Computed values

F_Se in TeSe (No. 1) (1a site at (0.5, 0.23, 0.68)) was studied in r2SCAN+rVV10 with HSE06 band edges, where its (+1/0) level relative to the valence band maximum equals 0.45 eV, its donor ionization energy (+1/0) equals 0.57 eV, its acceptor ionization energy (0/-1) equals 0.53 eV and its (0/-1) level's depth below the conduction band minimum equals 0.48 eV. Within DD-RSH-CAM, V_S in Zn5Te4S (No. 44) is found to have a (+2/0) level relative to the valence band maximum of 0.77 eV and a (+2/0) level's depth below the conduction band minimum of 1.59 eV. Within HSE06, interstitial F next to interstitial F in wurtzite GaN (P63mc) (remark: the host may rearrange around F_i–F_i(+1)) is found to have a (+1/-1) level relative to the valence band maximum of 1.74 eV and a (+1/-1) level's depth below the conduction band minimum of 1.46 eV. Li on Ca's site in SrCaMgSbAs (Cmc21) was studied in HSE06, where its acceptor ionization energy (0/-1) equals 0.05 eV and its (0/-1) level's depth below the conduction band minimum equals 1.51 eV. Within r2SCAN with HSE06 band edges, Cl_O in GeTa2O6 (No. 9) (4a site at (0.42, 0.42, 0.08)) is found to have a (+1/0) level relative to the valence band maximum of 2.72 eV, a donor ionization energy (+1/0) of 0.58 eV, an acceptor ionization energy (0/-1) of 2.82 eV and a (0/-1) level's depth below the conduction band minimum of 0.48 eV. Within DD-RSH-CAM, Zn_i in CaZn3O4 (No. 8) (remark: further charges may be stable) is found to have a (+2/+1) level relative to the valence band maximum of 4.34 eV, a (+2/+1) level's depth below the conduction band minimum of 0.17 eV, a (+1/0) level relative to the valence band maximum of 4.47 eV and a donor ionization energy (+1/0) of 0.04 eV. Within DD-RSH-CAM, H_i in MgZn2S3 (No. 44) is found to have a (+1/-1) level relative to the valence band maximum of 2.73 eV and a (+1/-1) level's depth below the conduction band minimum of 1.79 eV. Within HSE06, Zn on Cu's site in stannite CuZn2InS4 (I-42m) is found to have a (+1/0) level relative to the valence band maximum of 2.01 eV and a donor ionization energy (+1/0) of 0.03 eV. Y_Sn in YSnF7 (No. 14) was studied in DD-RSH-CAM (remark: further charges may be stable), where its acceptor ionization energy (0/-1) equals 4.46 eV and its (0/-1) level's depth below the conduction band minimum equals 7.55 eV. Within r2SCAN+rVV10 with HSE06 band edges, Li_i in S2I2O11 (No. 14) (remark: further charges may be stable) is found to have a (+1/0) level relative to the valence band maximum of 3.42 eV and a donor ionization energy (+1/0) of 0.91 eV. Within r2SCAN with HSE06 band edges, Si_V in cubic HfV2O7 (No. 205) (remark: further charges may be stable) is found to have an acceptor ionization energy (0/-1) of 1.39 eV and a (0/-1) level's depth below the conduction band minimum of 2.75 eV. V_Ge in zinc-blende SiGe (ordered alloy) was studied in HSE06 (remark: v_Ge(-2) can rearrange into a lower defect; v_Ge(-3) can rearrange into a lower defect), where its (-2/-3) level relative to the valence band maximum equals 1.03 eV and its (-2/-3) level's depth below the conduction band minimum equals 0.06 eV. Co_Mo in Y2Mo3O12 (No. 113) (Wyckoff position 4e at (0.21, 0.71, 0.64)) was studied in HSE06, where its (+1/0) level relative to the valence band maximum equals 1.02 eV, its donor ionization energy (+1/0) equals 4.00 eV, its acceptor ionization energy (0/-1) equals 1.73 eV, its (0/-1) level's depth below the conduction band minimum equals 3.29 eV, its (-1/-2) level relative to the valence band maximum equals 2.62 eV and its (-1/-2) level's depth below the conduction band minimum equals 2.40 eV. La_Y in Y2(CN2)3 (No. 167) was studied in r2SCAN with HSE06 band edges, where its (0/-2) level relative to the valence band maximum equals 4.63 eV and its (0/-2) level's depth below the conduction band minimum equals 0.60 eV. Ba on Au's site in K3Au3Sb2 (R-3m) was studied in r2SCAN+rVV10 with HSE06 band edges (remark: further charges may be stable), where its (+1/0) level relative to the valence band maximum equals 1.38 eV and its donor ionization energy (+1/0) equals 0.01 eV. Cr_Cu in Cu2CdSiTeSe3 (No. 8) was studied in r2SCAN with HSE06 band edges, where its (+1/0) level relative to the valence band maximum equals 0.78 eV and its donor ionization energy (+1/0) equals 0.60 eV.